First-principles data

Task: estimate the r2SCAN meta-GGA result for the strontium indium germanide Sr4In3Ge (space group Pmm2).
Answer: avg. Bader charge (Sr) 1.33 e, avg. Bader charge (In) -1.23 e and avg. Bader charge (Ge) -1.63 e

Q: What does r2SCAN meta-GGA give for the barium palladium antimonide Ba5Pd2Sb (space group I4/mcm) (remark: metallic, and in good metals electrons carry most of the heat)?
A: The B/G is 2.47, the longitudinal acoustic velocity is 2.62 km s⁻¹, the speed of sound (transverse waves) is 1.34 km s⁻¹, the v_m is 1.50 km s⁻¹, the T_D is 134 K and the minimum lattice thermal conductivity is 0.26 W/mK.

Q: What does r2SCAN meta-GGA give for europium-151 Mössbauer spectra of europium platinum oxide Eu2Pt2O7 (space group Fd-3m)?
A: The Eu IS vs. EuF3 is 1.6 mm/s.

Task: estimate the RPA@r2SCAN result for SrMgO2 (space group I41/amd).
Answer: enthalpy of formation -2.83 eV/atom

Q: What does r2SCAN meta-GGA give for the barium oxide BaO (space group P63/mmc) (for T = 300 K)?
A: The force from third-order IFCs as % of that from second-order IFCs at classical thermal displacements is 18, the four-phonon percentage of the total scattering rate of heat-carrying phonons is 14 and the off-diagonal contribution to lattice thermal conductivity in percent is 24.

Task: estimate the r2SCAN+rVV10 result for CsCl-type TlCl (110) covered by tetragonal AgInSe2 (101).
Answer: interfacial work of separation 0.38 J/m^2, minimum atom–atom distance between film and substrate 2.49 Å and interface dipole potential step ΔV 0.94 eV

Q: What does GW (G0W0@r2SCAN) give for the strontium aluminum ruthenium oxide Sr2AlRuO6 (space group Fm-3m)?
A: The computed E_gap is 1.61 eV.

Q: What does r2SCAN meta-GGA give for carlfriesite (CaTe3O8) (for T = 300 K)?
A: The grain-interior phonon thermal conductivity parallel to a at 100 nm grain size is 2.9 W/mK, the grain-interior phonon thermal conductivity parallel to b at 100 nm grain size is 1.9 W/mK and the lattice thermal conductivity along the c axis within a single 100 nm grain is 3.7 W/mK.

Task: estimate the r2SCAN meta-GGA result for pyrite-type RuSe2.
Answer: average phonon frequency of the Ru atoms 206 1/cm and average phonon frequency of the Se atoms 206 1/cm

Task: estimate the r2SCAN + spin-orbit coupling result for hole carriers in Ta3O7F (space group Cmmm).
Answer: (S²σ/τ)_max at T = 300 K 17 ×10¹⁰ W/(m K² s), (S²σ/τ)_max at T = 600 K 30 ×10¹⁰ W/(m K² s) and (S²σ/τ)_max at T = 900 K 44 ×10¹⁰ W/(m K² s)

Q: What does r2SCAN+rVV10 give for WMoSe2S2 (space group P3m1) (at 600 K)?
A: The median speed of heat-carrying phonons along the highest-κ direction is 2.5 km s⁻¹ and the median relaxation time τ of the heat carriers in the direction of maximum thermal conductivity is 21 ps.

Q: What does r2SCAN meta-GGA give for the calcium manganese protactinium oxide CaMnPa2O8 (space group Cmmm)?
A: The electron band mass is 12.00 m_0.

Q: What does r2SCAN meta-GGA give for YAg5Al7 intermetallic (space group Imm2)?
A: The unscreened Drude plasma energy is 4.60 eV, the minimum Drude plasma frequency over polarization directions is 4.07 eV, the lowest-energy plasmon is 12.97 eV, the plasmonic quality factor −ε_1/ε_2 at 633 nm is 0.08, the percentage of solar radiation absorbed by an opaque slab is 36 % and the daylight transmittance of a 10 nm film is 14 %.

Task: estimate the rMS-RPBEl result for In4Bi intermetallic (space group C2/m).
Answer: density of states within about 0.2 eV of the Fermi energy 0.452 states/eV per atom

Task: estimate the r2SCAN meta-GGA result for the erbium cobalt boride Er3Co11B4 (space group P6/mmm).
Answer: calculated density 9.50 g/cc and formation energy ΔE_cp relative to the most competing phases 31 meV per atom

Q: What does r2SCAN meta-GGA give for Au6In2Ga intermetallic (space group P-3m1)?
A: The plasma energy ħω_p is 5.55 eV, the root-mean-square Fermi velocity is 8.57 ×10⁵ m/s, the ρλ is 14.8 ×10⁻¹⁶ Ω m², the ω_p,min is 4.88 eV, the highest plasma frequency ω_p in any direction is 5.86 eV and the product of resistivity and electron mean free path along the most favourable axis is 13.4 ×10⁻¹⁶ Ω m².

Q: What does r2SCAN meta-GGA give for the W 4f core level of Ti7WN8 (space group Fm-3m) (reference: tungsten, in space group 229)?
A: The Fermi-referenced E_B is 32.22 eV, the BE shift is 0.82 eV, the initial-state contribution to the binding energy shift is 1.22 eV and the screening contribution to the core-level shift is -0.40 eV.

Task: estimate the HSE06 + spin-orbit coupling result for hole carriers in KLi2BO3 (space group Pnma) (remark: The holes are so heavy that they may hop rather than move in bands, which the calculation assumes).
Answer: Seebeck coefficient at 600 K and a carrier concentration of 1e+18 cm⁻³ 818 μV/K, Seebeck coefficient at 600 K and a carrier concentration of 1e+19 cm⁻³ 619 μV/K, Seebeck coefficient at 600 K and a carrier concentration of 1e+20 cm⁻³ 421 μV/K and Seebeck coefficient at 600 K and a carrier concentration of 1e+21 cm⁻³ 219 μV/K

Task: estimate the r2SCAN+U result for the nickel platinum fluoride NiPtF6 (space group P-31c).
Answer: rms atomic displacement of nickel per Cartesian direction at 0 K 0.040 Å, rms atomic displacement of platinum per Cartesian direction at 0 K 0.028 Å and rms atomic displacement of fluorine per Cartesian direction at 0 K 0.059 Å

Q: What does r2SCAN meta-GGA give for CaZn6Al intermetallic (space group P4/mmm)?
A: The EFG V_zz (Ca) is 1.22 ×10²¹ V/m², the quadrupole asymmetry parameter for calcium is 0.00, the absolute value of eQV_zz/h at the calcium nucleus is 1.20 MHz, the maximum calcium nuclear quadrupole resonance (NQR) frequency is 0.257 MHz, the EFG V_zz (Al) is 1.11 ×10²¹ V/m² and the quadrupole asymmetry parameter for aluminum is 0.00.

Q: What does r2SCAN+rVV10 shifted to the HSE06 gap give for the thallium silver osmium chloride TlAgOsCl6 (space group C2)?
A: The computed blueshift of the absorption onset from the bandgap is 0.06 eV, the direct absorption onset at α = 10 μm⁻¹ is 2.19 eV, the direct contribution to the absorption coefficient at 589 nm is 2.3 per μm and the ideal PCE at 0.5 μm absorber thickness (direct transitions only) is 29.3 %.

Q: What does r2SCAN+rVV10 give for the calcium yttrium antimonide CaY3Sb4 (space group P2/c)?
A: The worst-axis ρ_0λ is 51.6 ×10⁻¹⁶ Ω m².

Q: What does r2SCAN meta-GGA give for the (101) surface of LiBrO4·H2O (space group C2/c) (ending in half a plane of O over half a plane of O and H, from the bulk band edges)?
A: The surface EA is 4.37 eV.

Task: estimate the HSE06 hybrid DFT result for the calcium ytterbium bromide CaYbBr4 (space group Cmmm).
Answer: computed direct gap E_g^dir 3.35 eV, computed SOC-corrected band gap 2.71 eV and computed spin-orbit-corrected direct band-gap energy 2.71 eV